Computed values

Compound & Space group & Case & experiment & Functional & Result \\
\hline
Ba2OICl & Ima2 & - & - & r2SCAN+rVV10 & volumetric mass density 4.66 g cm⁻³; formation energy with respect to competing phases 31 meV atom⁻¹; cohesive energy 4.73 eV per atom \\
Sr$_2$MnReO$_6$ & Fm$\bar{3}$m, no. 225 & - & - & r2SCAN+U & volumetric mass density 6.62 g cm⁻³; density of states at the Fermi level 0.29 per eV per atom \\
NH4GaF3 & Fm-3m & - & - & r2SCAN+D4 & volumetric mass density 2.85 g cm⁻³; formation energy with respect to competing phases 74 meV atom⁻¹ \\
BaCrS$_2$ & P4/nmm, no. 129 & - & - & r2SCAN+rVV10 & volumetric mass density 4.39 g cm⁻³; formation energy with respect to competing phases 9 meV atom⁻¹; cohesive energy 4.70 eV per atom; density of states at the Fermi level 0.08 per eV per atom \\
SrLaTcN$_4$ & P2$_1$/c, no. 14 & - & - & r2SCAN+rVV10 & volumetric mass density 5.76 g cm⁻³; formation energy with respect to competing phases -149 meV atom⁻¹; cohesive energy 5.69 eV per atom \\
Pb$_2$SnIF$_5$ & Cm, no. 8 & - & - & r2SCAN & volumetric mass density 6.92 g cm⁻³; formation energy with respect to competing phases -7 meV atom⁻¹; cohesive energy 3.84 eV per atom \\
K2Al2As2O7 & R-3m & - & - & r2SCAN & volumetric mass density 3.02 g cm⁻³; formation energy with respect to competing phases 25 meV atom⁻¹; cohesive energy 4.96 eV per atom \\
Bi$_2$O$_2$(SeO$_3$) & Cm, no. 8 & - & - & r2SCAN+rVV10 & volumetric mass density 8.12 g cm⁻³; formation energy with respect to competing phases 43 meV atom⁻¹; cohesive energy 3.97 eV per atom \\
RbMnGa$_2$O$_5$ & Ama2, no. 40 & - & - & r2SCAN+U & volumetric mass density 4.31 g cm⁻³; formation energy with respect to competing phases 111 meV atom⁻¹ \\
Cs$_2$Te & Fm$\bar{3}$m, no. 225 & - & Cs2Te (Pnma): density = 4.3 g/cm³ (pycnometric) & PBE & volumetric mass density 3.58 g cm⁻³; formation energy with respect to competing phases -162 meV atom⁻¹; cohesive energy 2.32 eV per atom \\
NiO & P63/mmc & - & NiO (Fm-3m): density = 6.67 g/cm³ (slightly nickel-deficient) & r2SCAN+U & volumetric mass density 6.75 g cm⁻³; formation energy with respect to competing phases 28 meV atom⁻¹ \\
HgAl$_2$Te$_4$ & I$\bar{4}$2m, no. 121 & - & HgAl2Te4 (chalcopyrite type, tetragonal, I-4): density = 5.816 g/cm³ (X-ray density) & r2SCAN+rVV10 & volumetric mass density 5.70 g cm⁻³; formation energy with respect to competing phases 12 meV atom⁻¹; cohesive energy 3.05 eV per atom \\
MgZr & P4/nmm, no. 129 & - & - & r2SCAN & volumetric mass density 4.17 g cm⁻³; formation energy with respect to competing phases -22 meV atom⁻¹; cohesive energy 3.72 eV per atom; density of states at the Fermi level 0.59 per eV per atom \\
NaSbN$_2$ & I4$_1$/amd, no. 141 & - & - & r2SCAN & volumetric mass density 5.92 g cm⁻³; cohesive energy 3.08 eV per atom \\
RbAuBr$_4$ & P2$_1$/c, no. 14 & - & RbAuBr4 (phase not stated): density = 4.92 g/cm³ (pycnometry) & r2SCAN+rVV10 & volumetric mass density 5.11 g cm⁻³; cohesive energy 2.62 eV per atom \\
Lu$_3$C$_4$ & P4/mmm, no. 123 & ISPIN = 1 & - & r2SCAN & volumetric mass density 10.01 g cm⁻³; cohesive energy 6.68 eV per atom; density of states at the Fermi level 0.25 per eV per atom \\
CaB$_{12}$ & Fm$\bar{3}$m, no. 225 & - & - & PBE & volumetric mass density 2.66 g cm⁻³; cohesive energy 6.04 eV per atom; density of states at the Fermi level 0.03 per eV per atom \\
Ga2AlInN2As2 & P3m1 & 1 + 1 superlattice & - & PBEsol & volumetric mass density 5.415 g cm⁻³; ⟨d$_{NN}$⟩ 2.150 Å; unit-cell parameter a 3.602 Å; c-axis length 12.53 Å; mean nearest-neighbor distance d$_{NN}$(Al) 1.894 Å; mean nearest-neighbor distance d$_{NN}$(In) 2.145 Å \\
Sr$_2$PdCu$_3$ & P6/mmm, no. 191 & - & - & r2SCAN & volumetric mass density 5.88 g cm⁻³; cohesive energy 3.43 eV per atom; density of states at the Fermi level 0.354 per eV per atom \\
KLiPbCl6 & R3 & - & - & r2SCAN+rVV10 & volumetric mass density 3.17 g cm⁻³; formation energy with respect to competing phases 85 meV atom⁻¹; cohesive energy 2.96 eV per atom \\
HfGeTe$_4$ & Cmc2$_1$, no. 36 & - & density = 7.35 g/cm³ (orthorhombic, 113 K, X-ray density) & vdW-DF-cx & volumetric mass density 7.40 g cm⁻³ \\
Ba$_3$CdF$_8$ & Pm$\bar{3}$m, no. 221 & - & - & PBEsol & volumetric mass density 5.339 g cm⁻³; ⟨d$_{NN}$⟩ 2.479 Å; unit-cell parameter a 5.947 Å; mean separation ⟨d⟩ between cadmium and its 8 closest neighbors 2.429 Å; mean separation ⟨d⟩ between barium and its 8 closest neighbors 2.628 Å \\
Li$_2$IrH$_7$ & P$\bar{4}$2m, no. 111 & - & - & r2SCAN+D4 & volumetric mass density 4.33 g cm⁻³; formation energy with respect to competing phases 25 meV atom⁻¹ \\
PaSnN$_3$ & R3c, no. 161 & - & - & optB86b-vdW & volumetric mass density 9.20 g cm⁻³; formation energy with respect to competing phases 202 meV atom⁻¹ \\